Q: What does DFT-PBEsol give for YNiGe3 (Cmmm)?
A: The heat of formation is -0.7 eV per atom.

Task: estimate the DFT-r2SCAN result for Ta₄RhIr₃ (Pmmm).
Answer: ε″ (interband, 3 eV) 25 and ε″ (interband, 5 eV) 14